Computed values

Compound	Symmetry	Method	Remark	Total spin moment [μB per formula unit]
orthorhombic Br5 Tl2 V1	Cmcm	r2SCAN+U+rVV10	-	0.00
orthorhombic Ba1 La2 O8 Rb4 Th1	Cmce	r2SCAN	-	0.00
orthorhombic Mn2 O3	Pbca	B3LYP	in its own antiferromagnetic order	0.00
cubic Cs1 P2 Sc1 Se6	P2_13	r2SCAN+rVV10	-	0.00
Ni3Ag2PtCu9	Cm	r2SCAN	another spin order may be lower	1.44
hexagonal Mn1 Te1	P6_3/mmc	r2SCAN	other calculations of this phase find no net moment	3.25
monoclinic Mo2 S4 V1	C2/m	HSE06	not the ground state	3.00
orthorhombic Mn2 O5 V3	Immm	r2SCAN+U	-	7.0
AlNbO4	P2/c	r2SCAN	-	0.00
Co2AlGe	Fm-3m	r2SCAN	-	1.34
orthorhombic Br1 S1 V1	Pmmn	r2SCAN+rVV10	-	2.00
cubic perovskite SrFeO3	Pm-3m	r2SCAN+SOC	-	3.95